DFT results

* Y2NiB4O10 (P21/c): r2SCAN+U average phonon frequency of the Y atoms 200 cm⁻¹, average phonon frequency of the Ni atoms 242 cm⁻¹, average phonon frequency of the B atoms 819 cm⁻¹, average phonon frequency of the O atoms 556 cm⁻¹
* CaB4S7 (Pmn21): DFT-r2SCAN average phonon frequency of the Ca atoms 107 cm⁻¹, average phonon frequency of the B atoms 601 cm⁻¹, average phonon frequency of the S atoms 308 cm⁻¹